[DFT-r2SCAN] rhombohedral Sc4In3 (space group No. 148): convex hull distance ΔE_hull = 34 meV atom⁻¹, cohesive energy per atom = 3.82 eV per atom, electronic DOS g(EF) = 0.81 per eV per atom, Sommerfeld parameter γ from the bare DOS at EF = 13.44 mJ/(mol K²), volumetric mass density = 5.48 g/cm^3
[DFT-r2SCAN] orthorhombic CoPd5 (space group No. 65): convex hull distance ΔE_hull = 4 meV atom⁻¹, cohesive energy per atom = 4.22 eV per atom, electronic DOS g(EF) = 0.79 per eV per atom, Sommerfeld parameter γ from the bare DOS at EF = 11.10 mJ/(mol K²), volumetric mass density = 11.29 g/cm^3
[DFT-r2SCAN] tetragonal Hf2Ir2Au (space group No. 127): convex hull distance ΔE_hull = 75 meV atom⁻¹, cohesive energy per atom = 6.88 eV per atom, electronic DOS g(EF) = 0.52 per eV per atom, Sommerfeld parameter γ from the bare DOS at EF = 6.10 mJ/(mol K²), volumetric mass density = 17.3 g/cm^3, spin-orbit-corrected formation energy per atom = -0.808 eV per atom
[DFT-r2SCAN] orthorhombic LaRhAl4 (space group No. 63): convex hull distance ΔE_hull = 52 meV atom⁻¹, cohesive energy per atom = 4.66 eV per atom, electronic DOS g(EF) = 0.33 per eV per atom, Sommerfeld parameter γ from the bare DOS at EF = 4.62 mJ/(mol K²), volumetric mass density = 5.01 g/cm^3
[DFT-r2SCAN] monoclinic TaNb10 (space group No. 12): convex hull distance ΔE_hull = 0.0 meV atom⁻¹, cohesive energy per atom = 6.57 eV per atom, electronic DOS g(EF) = 1.38 per eV per atom, Sommerfeld parameter γ from the bare DOS at EF = 35.9 mJ/(mol K²), volumetric mass density = 9.30 g/cm^3, spin-orbit-corrected formation energy per atom = -0.002 eV per atom
[DFT-r2SCAN] hexagonal Hf3Zr3ZnSb2 (space group No. 189): convex hull distance ΔE_hull = 0.0 meV atom⁻¹, cohesive energy per atom = 5.34 eV per atom, electronic DOS g(EF) = 0.44 per eV per atom, Sommerfeld parameter γ from the bare DOS at EF = 9.27 mJ/(mol K²), volumetric mass density = 9.62 g/cm^3, spin-orbit-corrected formation energy per atom = -0.591 eV per atom
[r2SCAN+rVV10] tetragonal CuAuGa2Te4 (space group No. 121): convex hull distance ΔE_hull = 35 meV atom⁻¹, cohesive energy per atom = 3.26 eV per atom, electronic DOS g(EF) = 0.013 per eV per atom, Sommerfeld parameter γ from the bare DOS at EF = 0.24 mJ/(mol K²), volumetric mass density = 6.70 g/cm^3, spin-orbit-corrected formation energy per atom = -0.248 eV per atom
[r2SCAN+rVV10] tetragonal Ag2MgInSe4 (space group No. 82): convex hull distance ΔE_hull = 92 meV atom⁻¹, cohesive energy per atom = 3.25 eV per atom, electronic DOS g(EF) = 0.78 per eV per atom, Sommerfeld parameter γ from the bare DOS at EF = 14.80 mJ/(mol K²), volumetric mass density = 5.21 g/cm^3
[DFT-r2SCAN] Ag6Zn3Ga2 (space group P-1): convex hull distance ΔE_hull = 39 meV atom⁻¹, cohesive energy per atom = 2.48 eV per atom, electronic DOS g(EF) = 0.25 per eV per atom, Sommerfeld parameter γ from the bare DOS at EF = 6.5 mJ/(mol K²), volumetric mass density = 9.05 g/cm^3
[DFT-r2SCAN] tetragonal Ta6WFe (space group No. 139): convex hull distance ΔE_hull = 44 meV atom⁻¹, cohesive energy per atom = 7.56 eV per atom, electronic DOS g(EF) = 0.71 per eV per atom, Sommerfeld parameter γ from the bare DOS at EF = 13.36 mJ/(mol K²), volumetric mass density = 16.3 g/cm^3, spin-orbit-corrected formation energy per atom = -0.016 eV per atom
[DFT-r2SCAN] tetragonal Ba2Pd4CuSn3 (space group No. 115): convex hull distance ΔE_hull = 59 meV atom⁻¹, cohesive energy per atom = 4.03 eV per atom, electronic DOS g(EF) = 0.51 per eV per atom, Sommerfeld parameter γ from the bare DOS at EF = 12.1 mJ/(mol K²), volumetric mass density = 7.91 g/cm^3, spin-orbit-corrected formation energy per atom = -0.616 eV per atom
[DFT-r2SCAN] SrIn3 (space group Cmcm): convex hull distance ΔE_hull = 47 meV atom⁻¹, cohesive energy per atom = 2.69 eV per atom, electronic DOS g(EF) = 0.34 per eV per atom, Sommerfeld parameter γ from the bare DOS at EF = 3.20 mJ/(mol K²), volumetric mass density = 6.20 g/cm^3
[DFT-r2SCAN] Th2Ni17-type Lu2Fe17 (space group No. 194): convex hull distance ΔE_hull = 29 meV atom⁻¹, cohesive energy per atom = 4.64 eV per atom, electronic DOS g(EF) = 0.53 per eV per atom, Sommerfeld parameter γ from the bare DOS at EF = 23.8 mJ/(mol K²), volumetric mass density = 8.43 g/cm^3; vs measured: density = 8.535 g/cm³ (Th2Ni17 type, X-ray density)
[DFT-r2SCAN] tetragonal LaPd2As2 (space group No. 129): convex hull distance ΔE_hull = 0.0 meV atom⁻¹, cohesive energy per atom = 4.59 eV per atom, electronic DOS g(EF) = 0.32 per eV per atom, Sommerfeld parameter γ from the bare DOS at EF = 3.75 mJ/(mol K²), volumetric mass density = 8.45 g/cm^3; vs measured: LaPd2As2 (ThCr2Si2 type, collapsed tetragonal, I4/mmm): Sommerfeld coefficient = 5.55 mJ/(mol K²) (specific heat)
[DFT-r2SCAN] B2 FeCo (space group No. 221): convex hull distance ΔE_hull = 0.0 meV atom⁻¹, cohesive energy per atom = 4.91 eV per atom, electronic DOS g(EF) = 0.32 per eV per atom, Sommerfeld parameter γ from the bare DOS at EF = 1.50 mJ/(mol K²), volumetric mass density = 8.34 g/cm^3; vs measured: density = 8.2 g/cm³ (wairauite)
[DFT-r2SCAN] orthorhombic Y2InN (space group No. 63): convex hull distance ΔE_hull = 76 meV atom⁻¹, cohesive energy per atom = 5.08 eV per atom, electronic DOS g(EF) = 0.31 per eV per atom, Sommerfeld parameter γ from the bare DOS at EF = 2.92 mJ/(mol K²), volumetric mass density = 6.21 g/cm^3